compound & space group & system & theory & result \\
\hline
molybdenum/gallium nitride (10$\bar{1}$0) Schottky junction & - & - & r²SCAN & interface energy E$_{int}$ 2.04 J/m^2 \\
HHgNO$_4$ & P2$_1$/c & Ag$_{Hg}$ & r²SCAN+rVV10 with HSE06 band edges & (+1/0) donor level above the valence band 0.89 eV; (+1/0) donor level below the conduction band 2.89 eV; (0/−1) acceptor level above the valence band 2.16 eV; (0/−1) acceptor level below the conduction band 1.62 eV \\
ordered Hf$_{0.75}$Zr$_{0.25}$S$_2$ & R$\bar{3}$m & - & r²SCAN+rVV10 & Hf 5d orbital occupancy per atom 2.6; Zr 4d orbital occupancy per atom 2.6; S 3p orbital occupancy per atom 4.6; occupied S 3p band center relative to the valence band maximum -2.38 eV \\
ilmenite-type KO$_3$Sb & - & - & r²SCAN & wavenumber ν̃ of the most intense IR line 494 cm⁻¹; I$_{IR}$ of the strongest band 921 km/mol; total IR intensity 2515 km/mol; ω$_{LO}$,max 671 cm⁻¹ \\